DFT results

DFT (r2SCAN) run on Y6MgAl3 (space group P2_1/m, monoclinic) finished: shear modulus = 24.0 GPa, Young's modulus = 62.3 GPa, Poisson ratio = 0.30, density = 4.07 g/cm³, hydrostatic bulk modulus = 51.1 GPa, universal anisotropy index = 2.6
DFT (r2SCAN) run on Ba6Ga5N (space group R-3c, rhombohedral) finished: shear modulus = 17 GPa, Young's modulus = 44 GPa